First-principles data

1. L21 Ni2ZnGe: r²SCAN heat capacity at 50 K and constant volume 31.2 J/(mol K), heat capacity at 100 K and constant volume 66.4 J/(mol K), heat capacity at 200 K and constant volume 89.2 J/(mol K), heat capacity at 298 K and constant volume 94.8 J/(mol K), heat capacity at 600 K and constant volume 98.4 J/(mol K), heat capacity at 1000 K and constant volume 99.2 J/(mol K)
2. rhombohedral Ga2 I6 Zr1 (R-3, #148): r2SCAN+rVV10 heat capacity at 50 K and constant volume 143.1 J/(mol K), heat capacity at 100 K and constant volume 195.3 J/(mol K), heat capacity at 200 K and constant volume 216.0 J/(mol K), heat capacity at 298 K and constant volume 220.5 J/(mol K), heat capacity at 600 K and constant volume 223.2 J/(mol K), heat capacity at 1000 K and constant volume 224.1 J/(mol K)
3. BaLa2S4 (Pnma): r2SCAN+rVV10 heat capacity at 50 K and constant volume 55.3 J/(mol K), heat capacity at 100 K and constant volume 113.4 J/(mol K), heat capacity at 200 K and constant volume 154.0 J/(mol K), heat capacity at 298 K and constant volume 164.5 J/(mol K), heat capacity at 600 K and constant volume 172.2 J/(mol K), heat capacity at 1000 K and constant volume 173.6 J/(mol K)
4. beta-GaS: r2SCAN+rVV10 heat capacity at 50 K and constant volume 10.8 J/(mol K), heat capacity at 100 K and constant volume 24.4 J/(mol K), heat capacity at 200 K and constant volume 39.4 J/(mol K), heat capacity at 298 K and constant volume 44.6 J/(mol K), heat capacity at 600 K and constant volume 48.4 J/(mol K), heat capacity at 1000 K and constant volume 49.4 J/(mol K); vs measured: heat capacity = 46 J/(mol K) (298.15 K)
5. NiAs-type CuSn (P63/mmc, #194): r²SCAN heat capacity at 50 K and constant volume 20.2 J/(mol K), heat capacity at 100 K and constant volume 37.2 J/(mol K), heat capacity at 200 K and constant volume 46.0 J/(mol K), heat capacity at 298 K and constant volume 48.2 J/(mol K), heat capacity at 600 K and constant volume 49.4 J/(mol K), heat capacity at 1000 K and constant volume 49.8 J/(mol K)
6. triclinic Cl3 I1 N1 V1 (P-1, #2): r2SCAN+U+rVV10 heat capacity at 50 K and constant volume 43.2 J/(mol K), heat capacity at 100 K and constant volume 79.2 J/(mol K), heat capacity at 200 K and constant volume 114.6 J/(mol K), heat capacity at 298 K and constant volume 129.0 J/(mol K), heat capacity at 600 K and constant volume 142.8 J/(mol K), heat capacity at 1000 K and constant volume 147.0 J/(mol K)
7. Nb21S8 (I4/m): r²SCAN heat capacity at 50 K and constant volume 133 J/(mol K), heat capacity at 100 K and constant volume 377 J/(mol K), heat capacity at 200 K and constant volume 589 J/(mol K), heat capacity at 298 K and constant volume 655 J/(mol K), heat capacity at 600 K and constant volume 705 J/(mol K), heat capacity at 1000 K and constant volume 716 J/(mol K)
8. triclinic As2 Ge1 O7 (P-1, #2): r²SCAN heat capacity at 50 K and constant volume 22 J/(mol K), heat capacity at 100 K and constant volume 65 J/(mol K), heat capacity at 200 K and constant volume 132 J/(mol K), heat capacity at 298 K and constant volume 172 J/(mol K), heat capacity at 600 K and constant volume 222 J/(mol K), heat capacity at 1000 K and constant volume 238 J/(mol K)
9. monoclinic F7 H5 K2 (P21/c, #14): r²SCAN heat capacity at 50 K and constant volume 81 J/(mol K), heat capacity at 100 K and constant volume 147 J/(mol K), heat capacity at 200 K and constant volume 193 J/(mol K), heat capacity at 298 K and constant volume 220 J/(mol K), heat capacity at 600 K and constant volume 274 J/(mol K), heat capacity at 1000 K and constant volume 308 J/(mol K)
10. cubic B6 Co21 Mn2 (Fm-3m, #225): r²SCAN heat capacity at 50 K and constant volume 93 J/(mol K), heat capacity at 100 K and constant volume 310 J/(mol K), heat capacity at 200 K and constant volume 531 J/(mol K), heat capacity at 298 K and constant volume 618 J/(mol K), heat capacity at 600 K and constant volume 693 J/(mol K), heat capacity at 1000 K and constant volume 713 J/(mol K)
11. orthorhombic F7 Th1 Tl3 (Cmcm, #63): r²SCAN heat capacity at 50 K and constant volume 107 J/(mol K), heat capacity at 100 K and constant volume 177 J/(mol K), heat capacity at 200 K and constant volume 236 J/(mol K), heat capacity at 298 K and constant volume 255 J/(mol K), heat capacity at 600 K and constant volume 270 J/(mol K), heat capacity at 1000 K and constant volume 273 J/(mol K)
12. LiFePO4 (Cmcm): r2SCAN+U heat capacity at 50 K and constant volume 11.9 J/(mol K), heat capacity at 100 K and constant volume 44.1 J/(mol K), heat capacity at 200 K and constant volume 91.0 J/(mol K), heat capacity at 298 K and constant volume 118.3 J/(mol K), heat capacity at 600 K and constant volume 153.3 J/(mol K), heat capacity at 1000 K and constant volume 165.9 J/(mol K)
13. orthorhombic B1 Ca1 La1 O4 (Pnma, #62): r²SCAN heat capacity at 50 K and constant volume 21.7 J/(mol K), heat capacity at 100 K and constant volume 59.5 J/(mol K), heat capacity at 200 K and constant volume 102.9 J/(mol K), heat capacity at 298 K and constant volume 125.3 J/(mol K), heat capacity at 600 K and constant volume 155.4 J/(mol K), heat capacity at 1000 K and constant volume 166.6 J/(mol K)
14. monoclinic Ba2 F4 O3 W1 (Cc, #9): r²SCAN heat capacity at 50 K and constant volume 57 J/(mol K), heat capacity at 100 K and constant volume 120 J/(mol K), heat capacity at 200 K and constant volume 183 J/(mol K), heat capacity at 298 K and constant volume 209 J/(mol K), heat capacity at 600 K and constant volume 236 J/(mol K), heat capacity at 1000 K and constant volume 244 J/(mol K)
15. Mn2InTaO6 (R3): r2SCAN+U heat capacity at 50 K and constant volume 32 J/(mol K), heat capacity at 100 K and constant volume 89 J/(mol K), heat capacity at 200 K and constant volume 163 J/(mol K), heat capacity at 298 K and constant volume 199 J/(mol K), heat capacity at 600 K and constant volume 234 J/(mol K), heat capacity at 1000 K and constant volume 244 J/(mol K)
16. orthorhombic Ba1 F7 Na1 Zr1 (Pnma, #62): r²SCAN heat capacity at 50 K and constant volume 48 J/(mol K), heat capacity at 100 K and constant volume 114 J/(mol K), heat capacity at 200 K and constant volume 187 J/(mol K), heat capacity at 298 K and constant volume 216 J/(mol K), heat capacity at 600 K and constant volume 240 J/(mol K), heat capacity at 1000 K and constant volume 246 J/(mol K)
17. tetragonal Bi2 I1 O4 Sm1 (P4/mmm, #123): r²SCAN heat capacity at 50 K and constant volume 56.0 J/(mol K), heat capacity at 100 K and constant volume 99.2 J/(mol K), heat capacity at 200 K and constant volume 150.4 J/(mol K), heat capacity at 298 K and constant volume 172.8 J/(mol K), heat capacity at 600 K and constant volume 192.0 J/(mol K), heat capacity at 1000 K and constant volume 196.8 J/(mol K)
18. trigonal Bi1 O6 Sb1 Sn1 (P-31c, #163): r²SCAN heat capacity at 50 K and constant volume 33.3 J/(mol K), heat capacity at 100 K and constant volume 73.8 J/(mol K), heat capacity at 200 K and constant volume 136.8 J/(mol K), heat capacity at 298 K and constant volume 171.9 J/(mol K), heat capacity at 600 K and constant volume 208.8 J/(mol K), heat capacity at 1000 K and constant volume 218.7 J/(mol K)
19. trigonal Ba1 Nb1 O6 V1 (P3, #143): r²SCAN heat capacity at 50 K and constant volume 36.9 J/(mol K), heat capacity at 100 K and constant volume 78.3 J/(mol K), heat capacity at 200 K and constant volume 135.0 J/(mol K), heat capacity at 298 K and constant volume 168.3 J/(mol K), heat capacity at 600 K and constant volume 206.1 J/(mol K), heat capacity at 1000 K and constant volume 217.8 J/(mol K)
20. orthorhombic Cu1 O3 Y1 (Pnma, #62): r²SCAN heat capacity at 50 K and constant volume 11.5 J/(mol K), heat capacity at 100 K and constant volume 37.0 J/(mol K), heat capacity at 200 K and constant volume 76.5 J/(mol K), heat capacity at 298 K and constant volume 97.0 J/(mol K), heat capacity at 600 K and constant volume 116.5 J/(mol K), heat capacity at 1000 K and constant volume 121.5 J/(mol K)
21. rhombohedral Mn1 Ni2 O6 Sn1 (R3, #146): r2SCAN+U heat capacity at 50 K and constant volume 15 J/(mol K), heat capacity at 100 K and constant volume 60 J/(mol K), heat capacity at 200 K and constant volume 142 J/(mol K), heat capacity at 298 K and constant volume 187 J/(mol K), heat capacity at 600 K and constant volume 230 J/(mol K), heat capacity at 1000 K and constant volume 242 J/(mol K)
22. tetragonal Ca5 Se4 Te1 (I4/m, #87): r2SCAN+rVV10 heat capacity at 50 K and constant volume 81 J/(mol K), heat capacity at 100 K and constant volume 173 J/(mol K), heat capacity at 200 K and constant volume 225 J/(mol K), heat capacity at 298 K and constant volume 238 J/(mol K), heat capacity at 600 K and constant volume 247 J/(mol K), heat capacity at 1000 K and constant volume 248 J/(mol K)
23. PdSO4 (P42/m): r²SCAN heat capacity at 50 K and constant volume 17.4 J/(mol K), heat capacity at 100 K and constant volume 40.2 J/(mol K), heat capacity at 200 K and constant volume 73.2 J/(mol K), heat capacity at 298 K and constant volume 95.4 J/(mol K), heat capacity at 600 K and constant volume 128.4 J/(mol K), heat capacity at 1000 K and constant volume 141.0 J/(mol K)
24. orthorhombic Pd1 Sn4 (Ccce, #68): r²SCAN heat capacity at 50 K and constant volume 68.5 J/(mol K), heat capacity at 100 K and constant volume 104.5 J/(mol K), heat capacity at 200 K and constant volume 119.0 J/(mol K), heat capacity at 298 K and constant volume 122.0 J/(mol K), heat capacity at 600 K and constant volume 124.0 J/(mol K), heat capacity at 1000 K and constant volume 124.5 J/(mol K)